First-principles data

Within rVV10, C4H4I2HgN2 (C2/c, no. 15) (remark: doubtful) is found to have a hole mass (harmonic mean over directions) of 0.728 m_e.
Within DFT-r2SCAN, aluminum indium arsenide (Al5InAs6) (P-31m, no. 162) (-1% uniaxial strain along [1-100]) is found to have a density of states within about 0.4 eV of the Fermi level of 0.273 states/eV per atom, an energy relative to the unstrained cell of 0.596 meV/atom and a uniaxial stress, positive in tension of -1.019 GPa.
Within r2SCAN+rVV10, a W(110)/Pt-terminated PtCoO2(0001) stack (remark: this method failed its lab check) is found to have a work of separation of 7.05 J/m², a work of adhesion (at most twice the metal's surface energy) of 7.05 J/m² and a contact angle of 37 degrees.
Ca2MgPAs (Cmc2_1, no. 36) was studied in TPSS, where its hole mass (harmonic mean over directions) equals 1.105 m_e.
Within DFT-r2SCAN, intermetallic CaLa5Ir4 (C2/m, no. 12) is found to have an elastic constant (C46) of 1.0 GPa.
lanthanum sulfide (La2S3) (Pnma, no. 62) was studied in r2SCAN+rVV10, where its shear modulus equals 37 GPa and its Young's modulus equals 95 GPa.
Ti8C2N (C2/m, no. 12) was studied in DFT-r2SCAN, where its mean interband ε2 from 800 to 2500 nm equals 33.
Within DFT-r2SCAN, the (0 0 1) surface of intermetallic AgZn4 (Immm, no. 71) (20.4 Å film) is found to have a work function of 4.08 eV.
CaPdO3 (R-3) was studied in DFT-r2SCAN, where its energy above hull equals 70 meV/atom, its cohesive energy equals 4.56 eV/atom and its density equals 5.15 g/cm³.
Within DFT-r2SCAN, In6BiSbTe4 (C2/m, no. 12) is found to have a lowest optical phonon at the zone centre (negative if imaginary) of 31.28 cm⁻¹.
magnesium zinc sulfide (MgZnS2) (P-4m2, no. 115) was studied in DFT-r2SCAN, where its magnetic moment equals 0.00 μB per atom.
Sr6Nb2O11 (P1) was studied in DFT-r2SCAN, where its electron mass (at 32° from c) equals 1.7 m_e, its electron mass (at 28° from b) equals 2.1 m_e and its electron mass (at 25° from the normal to the bc plane) equals 2.5 m_e.
Within DFT-r2SCAN, AuCu3-type YTl3 is found to have a unscreened plasma energy of free electrons of 6.52 eV, a lowest plasmon of 11.10 eV, a plasmonic quality −ε1/ε2 at 633 nm of 0.98, a sunlight absorbed by an opaque piece of 24 %, a daylight through a 10 nm film of 24 % and a mean interband ε2 from 800 to 2500 nm of 43.
zirconium vanadium carbide (Zr2VC) (P-6m2, no. 187) was studied in HISS, where its volume equals 16.0 Å³ per atom.
Within DFT-PBEsol, barium cobalt osmium oxide (Ba2CoOsO6) (Fm-3m, no. 225) (remark: not the ground state) is found to have a volume of 12.6 Å³ per atom.
intermetallic WMo (Fd-3m, no. 227) was studied in DFT-r2SCAN, where its phonon-limited resistivity at 300 K equals 6.1 μΩ cm.
Within DFT-r2SCAN, Ca2Zn2GeSi (P-6m2, no. 187) is found to have a shear modulus of 47.2 GPa, a Young's modulus of 111 GPa, a Poisson ratio of 0.18, a density of 4.04 g/cm³, a hydrostatic bulk modulus of 53.9 GPa and a universal anisotropy index of 0.74.
Sr4Ta3O10 (I4/mmm) was studied in DFT-r2SCAN, where its resistivity times mean free path along worst axis equals 56.0 ×10⁻¹⁶ Ω m².
K2MgHfTe4 (P2/m) was studied in r2SCAN+rVV10, where its energy above hull equals 4 meV/atom, its cohesive energy equals 3.68 eV/atom, its density equals 5.14 g/cm³ and its formation energy with spin-orbit coupling equals -1.131 eV/atom.
Within DFT-PBEsol, intermetallic BaMg5Pt2 (Immm, no. 71) is found to have an elastic Debye temperature of 231.1 K.
zinc manganese selenide (Zn4MnSe5) (I-4, no. 82) was studied in r2SCAN+rVV10, where its field gradient Vzz (Zn) equals -0.34 ×10²¹ V/m², its field gradient's asymmetry (Zn) equals 0.71, its quadrupole coupling size (Zn) equals 1.01 MHz, its highest NQR line (Zn) equals 0.280 MHz, its field gradient Vzz (Mn) equals -0.148 ×10²¹ V/m² and its field gradient's asymmetry (Mn) equals 0.00.
A neutral Fe vacancy in UFe2B6 (Immm) (27-atom cell) was studied in DFT (LDA), where its density of states within about 0.4 eV of the Fermi level equals 0.754 states/eV per atom, its net spin moment of the cell equals 0.000 μB and its largest spin moment on one atom equals 0.000 μB.
Within r2SCAN with HSE06 band edges, an Au2Bi/AlGaN2(0001) stack (remark: this method failed its lab check) is found to have an electron barrier of 1.55 eV and a hole barrier of 2.64 eV.
intermetallic Ti2CrRh (P4/mmm, no. 123) was studied in DFT-r2SCAN, where its elastic constant (C11) equals 288 GPa, its elastic constant (C12) equals 123 GPa, its elastic constant (C13) equals 97.1 GPa, its elastic constant (C33) equals 295 GPa, its elastic constant (C44) equals 88.7 GPa and its elastic constant (C66) equals 84.6 GPa.
lutetium copper oxide (LuCuO2) (R-3m, no. 166) was studied in DFT-r2SCAN, where its strongest infrared line equals 318 cm-1, its strongest infrared line's intensity equals 1254 km/mol, its total infrared intensity equals 2059 km/mol and its highest polar longitudinal frequency equals 722 cm-1.
Within r2SCAN+rVV10, Fm-3m KCl(100) on Immm CsS(101), fit 2 is found to have a work of separation of 0.219 J/m², a shortest distance across of 3.23 Å and an interface dipole of 1.34 eV.
Within HSE06 + SOC, the InAs0.6875Sb0.3125/InAs0.5Sb0.5 heterojunction, (110) orientation, at the in-plane lattice constant of InAs0.6875Sb0.3125 (remark: a layer has next to no gap) is found to have an electron barrier from the first layer into the second of 0.255 eV, a hole barrier from the first layer into the second of -0.153 eV, a computed first layer's gap of 0.000 eV and a computed second layer's gap of 0.102 eV.
P-type carriers in indium aluminum antimonide (InAl2Sb3) (Cc, no. 9) was studied in r2SCAN + SOC (remark: The undoped crystal's own electrons and holes change the coefficient by 10 μV/K or more up to 10¹⁸ per cm³ at 900 K, and the second set's often at heavier doping and lower temperature too. Those values hang on the gap, and on giving electrons and holes the same relaxation time. r2SCAN usually makes a gap too narrow. HSE06 gives these bands a gap of 1.39 eV), where its highest power factor over relaxation time (300 K) equals 5.1 ×10¹⁰ W/(m K² s), its highest power factor over relaxation time (600 K) equals 16 ×10¹⁰ W/(m K² s) and its highest power factor over relaxation time (900 K) equals 32 ×10¹⁰ W/(m K² s).
Within r2SCAN shifted to the HSE06 gap, Sr5Al2Si2N8 (Pbcn) is found to have a refractive index at 589 nm (along a) of 2.20, a refractive index at 589 nm (along b) of 2.25 and a refractive index at 589 nm (along c) of 2.19.
melt-quenched amorphous SbSe (atomic ratio Sb:Se = 17:83) was studied in r2SCAN+rVV10 (remark: a learned potential made the glass), where its mean coordination equals 2.25 and its formation energy equals -0.00893 eV/atom.
Within DFT (LDA), barium copper oxide (BaCu2O2) (I4_1/amd, no. 141) (-3% biaxial strain in the (110) plane) is found to have an energy relative to the unstrained cell of 11.60 meV/atom and a mean in-plane stress, positive in tension of -4.062 GPa.
Within r2SCAN+rVV10, a film of SrCl2(110) (Fm-3m) on BaSnO3(110) (Pm-3m), fit 2 is found to have a work of separation of 0.784 J/m², a shortest distance across of 2.35 Å and an interface dipole of -0.851 eV.